According to PET-OMat-S (machine-learned potential), LaBrI2 (space group P21/m) has a lowest q = 0 optical phonon frequency ν_opt (minus sign if imaginary) of 49.64 cm⁻¹.

According to r2SCAN shifted to the HSE06 gap, SnSc2S4 (space group Cmcm) has an index of refraction along a at a wavelength of 589 nm of 3.34, a refractive index along the b axis at 589 nm of 3.26 and a RI at 589 nm (along c) of 3.18.